Compound	Symmetry	Theory	Result
cubic SrHfO3	Pm-3m	DFT (r2SCAN)	volume of the unit cell (Z = 1) 69.21 Å³
NiBi3	Pnma	r2SCAN+rVV10	volume of the unit cell (Z = 4) 417.8 Å³